crystal  space group  method  remark  result
Mn2STe  I-42d  DFT (PBEsol)  not the ground state  cell volume V 398.3 Å³; number of formula units Z 4
Na$_{2}$InSn$_{2}$Cl$_{7}$  Imm2, orthorhombic  r²SCAN+rVV10  -  conventional cell volume 710.4 Å³; number of formula units Z 2
InAl3BN5  Cm  MACE-MPA-0 (machine-learned potential)  -  conventional cell volume 208.8 Å³; number of formula units Z 2
Rb$_{2}$ScInI$_{4}$Br$_{2}$  P$\bar{1}$, triclinic  r2SCAN meta-GGA  -  volume of the unit cell (10 atoms) 421.6 Å³; volume per atom 42.16 Å³
Pb2Sn2STe3  P4/mmm  r2SCAN meta-GGA  -  conventional cell volume 254.8 Å³; number of formula units Z 1
HfV$_{2}$  I4$_{1}$22, tetragonal  r2SCAN meta-GGA  -  unit-cell volume (Z = 4) 201.1 Å³; volume per atom 16.76 Å³
HfSn$_{2}$PtS$_{8}$  P3m1, trigonal  rev-vdW-DF2  -  cell volume 262.5 Å³; number of atoms in the cell 12
SrCaI$_{4}$  P2/m, monoclinic  HSE06+D3  -  unit cell volume (6 atoms) 268.5 Å³; volume per atom 44.75 Å³
sodalite-type MgO  -  PW91  -  cell volume V (12 atoms) 182.2 Å³; volume per atom 15.18 Å³
MoCo$_{2}$  Fd$\bar{3}$m, cubic  DFT (PBE)  -  volume of the unit cell 290.2 Å³; number of formula units Z 8
CaGaN  P4$_{2}$/mmc, tetragonal  r2SCAN meta-GGA  -  volume of the unit cell 100.6 Å³; number of atoms in the cell 6
Sc$_{3}$InAl$_{2}$N$_{6}$  C2/m, monoclinic  DFT (PBEsol)  -  conventional cell volume 252.5 Å³; number of atoms in the cell 24
brannerite-type ZnV$_{2}$O$_{6}$  -  r2SCAN meta-GGA  -  unit cell volume (18 atoms) 197.3 Å³
ZnTe  -  DFT (PBE)  -  cell volume 236.1 Å³; number of atoms in the cell 8; volume per atom 29.51 Å³
NdNiGa2  Cmmm  r2SCAN meta-GGA  -  unit cell volume (Z = 4) 302.1 Å³
C$_{18}$H$_{15}$IO  P2$_{1}$, monoclinic  r²SCAN+rVV10  -  unit cell volume (Z = 2) 703.5 Å³
Li2S·5H2O  Cmcm  r²SCAN+rVV10  -  conventional cell volume 573.8 Å³; number of atoms in the cell 72
FeMnB2  I-4m2  MACE-MPA-0 (machine-learned potential)  -  conventional cell volume (Z = 4) 123.9 Å³
Hf$_{3}$O$_{5}$  C2/c, monoclinic  DFT (PBEsol)  -  volume of the conventional unit cell (Z = 4) 400.1 Å³
Sn$_{2}$SeS$_{3}$  Pm, monoclinic  r²SCAN+rVV10  -  unit cell volume (6 atoms) 143.5 Å³
La$_{2}$ScZrSnSiN  C2/m, monoclinic  r2SCAN meta-GGA  -  conventional cell volume 656.9 Å³; number of atoms in the cell 28
PbGe$_{5}$Te$_{6}$  P3m1, trigonal  r²SCAN+rVV10  -  unit cell volume 339.0 Å³; number of atoms in the cell 12
Ga$_{2}$AlAs$_{3}$  Cm, monoclinic  GFN1-xTB (tight binding)  -  cell volume (Z = 4) 557.1 Å³
Ag$_{2}$HgSiTe$_{2}$Se$_{2}$  Pc, monoclinic  MACE-MPA-0 (machine-learned potential)  -  conventional cell volume (Z = 2) 475.0 Å³